First-principles data

1. monoclinic Ca5 Fe2 N6 (C2/c, monoclinic), double counting: following, bands: pbesol, kelvin: 600: PBEsol+DMFT at 600 K magnetic ions' share of the states at the poorer edge of the gap by DMFT, taken as 0 if there is no gap or a wide band sets it 0.00 %
2. SrCoN (P42/mmc), j: 0.44, double counting: following, bands: pbesol, kelvin: 600: PBEsol+DMFT at 600 K with J = 0.44 eV magnetic ions' share of the states at the poorer edge of the gap by DMFT, taken as 0 if there is no gap or a wide band sets it 0.00 %